Within r²SCAN+U, dititanium trioxide (Ti2O3) [No. 15] is found to have a ρ of 4.40 g/cm³. Measurements on Ti2O3 (corundum type, R-3c) find a density of 4486 kg/m³. Within r²SCAN, Y2ZnPtO6 [No. 14] is found to have an electron effective mass m* of 1.90 m₀. Ni5PtB6 [No. 8] was studied in PET-OMat-S (machine-learned potential), where its lowest Γ-point phonon frequency excluding acoustic modes (imaginary reported as negative) equals 115.6 cm⁻¹. NiSb3O6 [No. 13] was studied in r²SCAN+U+rVV10, where its magnetization M equals 0.00 μ_B/atom. Fe2RhIr9 [No. 123] was studied in r²SCAN, where its absolute local spin moment on Fe including SOC equals 3.21 μB. Within r²SCAN with HSE06 band edges, a fluorine dopant on a sulfur site (F_S) in Nd2Ti2O5S2 [No. 139] (at the allowed chemical potentials that minimize its formation energy) (remark: further charges may be stable) is found to have a formation energy in the +1 charge state with the Fermi level at the valence band maximum of -1.51 eV. Ba3In2Sn7 [R-3m] was studied in r²SCAN, where its mean Bader atomic volume of barium equals 30.7 Å3, its mean Bader atomic volume of indium equals 27.9 Å3 and its mean Bader atomic volume of tin equals 33.8 Å3. Within SevenNet-l3i5+D3(BJ) (machine-learned potential), C24H15F6O8SbS8 [No. 2] is found to have a lowest Γ-point phonon frequency excluding acoustic modes (imaginary reported as negative) of -707.1 cm⁻¹.